* NaYO2 (#166): DFT-PBEsol cell volume V (hexagonal axes, Z = 3) 164.0 Å³, volume per atom 13.66 Å³
* MgCd2ZnTe4 (#82): HSE06+D3 cell volume V (16 atoms) 504.0 Å³